monoclinic intermetallic Hf$_{2}$ZrAu$_{6}$ (space group C2/m) by DFT (r2SCAN) => asymmetry parameter η of the Hf EFG tensor 0.21, electric field gradient V$_{zz}$ at Zr -1.87 ×10²¹ V/m², asymmetry parameter η of the Zr EFG tensor 0.34
tetragonal intermetallic Ir$_{4}$PdAl$_{5}$ (space group P4/mmm) by DFT (r2SCAN) => asymmetry parameter η of the Pd EFG tensor 0.00
CaCu3Rh4O12 (space group Im-3) by DFT (r2SCAN) => asymmetry parameter η of the Rh EFG tensor 0.00, electric field gradient V$_{zz}$ at O -13.8 ×10²¹ V/m², asymmetry parameter η of the O EFG tensor 0.14, modulus of the oxygen nuclear quadrupole coupling e²Qq/h 8.54 MHz, highest O NQR frequency 2.55 MHz
cubic intermetallic V$_{2}$CrCo$_{3}$Ga$_{2}$ (space group Pn$\bar{3}$m) by DFT (r2SCAN) => asymmetry parameter η of the Co EFG tensor 0.00, modulus of the cobalt nuclear quadrupole coupling e²Qq/h 14.7 MHz, highest Co NQR frequency 3.15 MHz, electric field gradient V$_{zz}$ at Ga -2.56 ×10²¹ V/m², asymmetry parameter η of the Ga EFG tensor 0.00, modulus of the gallium nuclear quadrupole coupling e²Qq/h 10.6 MHz
tetragonal intermetallic TaPt$_{9}$In$_{2}$ (space group P4/mmm) by DFT (r2SCAN) => asymmetry parameter η of the Ta EFG tensor 0.00, electric field gradient V$_{zz}$ at In 1.47 ×10²¹ V/m², asymmetry parameter η of the In EFG tensor 0.00
tetragonal intermetallic NbRu$_{2}$Pt (space group P4/mmm) by DFT (r2SCAN) => asymmetry parameter η of the Nb EFG tensor 0.00
tetragonal intermetallic W$_{2}$RhPt (space group P4/mmm) by DFT (r2SCAN) => asymmetry parameter η of the W EFG tensor 0.08, electric field gradient V$_{zz}$ at Rh -4.87 ×10²¹ V/m², asymmetry parameter η of the Rh EFG tensor 0.00
Sc2Rh4Ir2B (space group I4/mmm) by DFT (r2SCAN) => asymmetry parameter η of the B EFG tensor 0.00, modulus of the boron nuclear quadrupole coupling e²Qq/h 0.422 MHz, highest B NQR frequency 0.211 MHz
CaLaNi2Pt6B2 (space group Cmmm) by DFT (r2SCAN) => asymmetry parameter η of the B EFG tensor 0.91
orthorhombic intermetallic Nb$_{3}$Rh$_{2}$Ir$_{3}$ (space group Pmmm) by DFT (r2SCAN) => asymmetry parameter η of the Rh EFG tensor 0.95
hexagonal calcium platinum gold boride CaPt$_{3}$AuB (space group P6/mmm) by DFT (r2SCAN) => asymmetry parameter η of the B EFG tensor 0.00
L10 CrPt by DFT (r2SCAN) => asymmetry parameter η of the Cr EFG tensor 0.00
hexagonal barium gold bismuth arsenide Ba$_{2}$Au$_{2}$BiAs (space group P$\bar{6}$m2) by r2SCAN+rVV10 => asymmetry parameter η of the Ba EFG tensor 0.00, electric field gradient V$_{zz}$ at Bi -47.7 ×10²¹ V/m², asymmetry parameter η of the Bi EFG tensor 0.00
spinel MgIn$_{2}$O$_{4}$ (space group Fd$\bar{3}$m) by DFT (r2SCAN) => asymmetry parameter η of the O EFG tensor 0.00, modulus of the oxygen nuclear quadrupole coupling e²Qq/h 0.348 MHz, highest O NQR frequency 0.104 MHz
cubic strontium zinc iron oxide Sr$_{4}$ZnFe$_{3}$O$_{12}$ (space group Im$\bar{3}$m) by r2SCAN+U => asymmetry parameter η of the Fe EFG tensor 0.00
cubic Cu$_{3}$AsS$_{4}$ (space group P$\bar{4}$3m) by DFT (r2SCAN) => asymmetry parameter η of the S EFG tensor 0.00, modulus of the sulfur nuclear quadrupole coupling e²Qq/h 30.9 MHz, highest S NQR frequency 15.5 MHz
WPt2 (space group I4/mmm) by DFT (r2SCAN) => asymmetry parameter η of the W EFG tensor 0.00
Sc2MgPt4Ga (space group R-3m) by DFT (r2SCAN) => asymmetry parameter η of the Ga EFG tensor 0.00, modulus of the gallium nuclear quadrupole coupling e²Qq/h 1.39 MHz, highest Ga NQR frequency 0.695 MHz
hexagonal intermetallic Sc$_{2}$RuGa$_{3}$ (space group P6$_{3}$/mmc) by DFT (r2SCAN) => asymmetry parameter η of the Sc EFG tensor 0.00, asymmetry parameter η of the Ru EFG tensor 0.00, electric field gradient V$_{zz}$ at Ga -8.51 ×10²¹ V/m², modulus of the gallium nuclear quadrupole coupling e²Qq/h 35.2 MHz, highest Ga NQR frequency 17.6 MHz
tetragonal intermetallic FePt$_{2}$Zn (space group I4/mmm) by DFT (r2SCAN) => asymmetry parameter η of the Fe EFG tensor 0.00, electric field gradient V$_{zz}$ at Zn -1.39 ×10²¹ V/m², asymmetry parameter η of the Zn EFG tensor 0.00, modulus of the zinc nuclear quadrupole coupling e²Qq/h 4.11 MHz, highest Zn NQR frequency 1.23 MHz
HfIrIn (space group P-62m) by DFT (r2SCAN) => asymmetry parameter η of the Hf EFG tensor 0.90, electric field gradient V$_{zz}$ at In 11.1 ×10²¹ V/m², asymmetry parameter η of the In EFG tensor 0.27
BaPt2In2 (space group P4/nmm) by DFT (r2SCAN) => asymmetry parameter η of the Ba EFG tensor 0.00
tetragonal intermetallic TaMoPt$_{2}$ (space group P4/mmm) by DFT (r2SCAN) => asymmetry parameter η of the Ta EFG tensor 0.00, asymmetry parameter η of the Mo EFG tensor 0.00
TaPd2Pt (space group I4/mmm) by DFT (r2SCAN) => asymmetry parameter η of the Ta EFG tensor 0.00, modulus of the tantalum nuclear quadrupole coupling e²Qq/h 253 MHz, electric field gradient V$_{zz}$ at Pd 0.66 ×10²¹ V/m², asymmetry parameter η of the Pd EFG tensor 0.00